Calculated properties

formula; symmetry; theory; Abbe's number; polarization-dependent absorption edge shift [eV]; high-frequency dielectric constant ε∞ in the independent-particle approximation; theoretical maximum solar cell efficiency for a film 30 nm thick [%]; absorption coefficient at 589 nm [per μm]
YCrO3; Pnma; r²SCAN with independent particles and HSE06's gap; 38.6; 0.10; 4.35; 0.0; 0.00